{"compound": "low quartz (SiO2)", "system": "substitutional sulfur impurity at the oxygen site paired with a lithium interstitial (S(O)–Li(i))", "method": "HSE06", "remark": "S_O–Li_i(+1) is lower with its parts further apart", "magnetic moment (q = +1) [μ_B]": 0}
{"compound": "bixbyite In2O3", "system": "indium vacancy paired with a hydrogen interstitial (V(In)–H(i))", "method": "HSE06", "magnetic moment (q = -2) [μ_B]": 0}